First-principles data

With PET-OMat-S (machine-learned potential), we obtain for Hf2N2Se (Immm) a unit cell volume of 177.0 Å³, a number of formula units Z of 2 and a volume per atom of 17.70 Å³.
With MACE-MPA-0 (machine-learned potential), we obtain for HfNb2Pb3O9 (No. 164) a unit cell volume of 211.6 Å³ and a number of atoms in the cell of 15.
With PET-OMat-S+D3(BJ) (machine-learned potential), we obtain for ScIn4AlN6 (Pm) a volume of the conventional unit cell of 141.4 Å³ and a number of formula units Z of 1.
Calculations on Mg6CdSn (P4/mmm) with PBE yield a unit cell volume (Z = 1) of 179.4 Å³.
Calculations on gamma-CuBr (No. 216) with r2SCAN yield a cell volume V (Z = 4) of 180.9 Å³.
With r2SCAN+rVV10, we obtain for PtCs4H4 (No. 129) a cell volume of 771.3 Å³ and a number of formula units Z of 2.
Calculations on Sc2O2Se (No. 139) with HSEsol yield a cell volume (Z = 2) of 143.4 Å³.
Calculations on orthorhombic ZnGeN2 (Pna21) with HSE06 yield a cell volume (Z = 4) of 181.8 Å³.
Calculations on GeTe (No. 62) with rVV10 yield a unit cell volume of 232.9 Å³ and a number of atoms in the cell of 8.
Calculations on GaInAs2 (No. 25) with r2SCAN yield a unit cell volume of 102.1 Å³ and a number of formula units Z of 1.
Calculations on V2AuS4 (No. 44) with r2SCAN yield a volume of the unit cell of 271.3 Å³ and a number of atoms in the cell of 14.
With OFR2, we obtain for NpAsTe (No. 129) a unit cell volume (Z = 2) of 147.0 Å³ and a volume per atom of 24.51 Å³.
Calculations on HfNbCN (P-6m2) with PET-MAD-S 1.6 (machine-learned potential) yield a unit cell volume (4 atoms) of 53.93 Å³.
With PBE+D3(BJ), we obtain for wurtzite ZnO (No. 186) a volume of the conventional unit cell (Z = 2) of 48.54 Å³.
Calculations on Ni2SbTe2 (P63/mmc) with r2SCAN+rVV10 yield a unit cell volume of 208.3 Å³ and a number of atoms in the cell of 10.
Calculations on YbB6 (No. 221) with optB88-vdW yield a volume of the conventional unit cell (Z = 1) of 69.72 Å³.
With PBE, we obtain for ZnGeAsP (No. 24) a volume of the conventional unit cell (16 atoms) of 351.3 Å³.
With PBEsol, we obtain for β-FeB (Pnma) a unit cell volume of 61.69 Å³ and a number of formula units Z of 4.
Calculations on TiRhGa (P63/mmc) with r2SCAN+D3(BJ) yield a volume of the conventional unit cell (Z = 2) of 85.54 Å³.
Calculations on Ni6Ge2Si (P-62m) with r2SCAN yield a unit-cell volume (Z = 1) of 103.9 Å³.
Calculations on In2Si2S5O (No. 8) with r2SCAN+D3(BJ)-ATM yield a volume of the conventional unit cell (20 atoms) of 403.1 Å³ and a volume per atom of 20.16 Å³.
Calculations on In2GaAs2Sb (P-3m1) with r2SCAN yield a unit cell volume (6 atoms) of 139.7 Å³.
With r2SCAN, we obtain for AlMgNaF6 (No. 149) a cell volume (Z = 1) of 106.2 Å³ and a volume per atom of 11.80 Å³.
With rVV10, we obtain for AuPS2 (No. 6) a cell volume V (4 atoms) of 91.09 Å³ and a volume per atom of 22.77 Å³.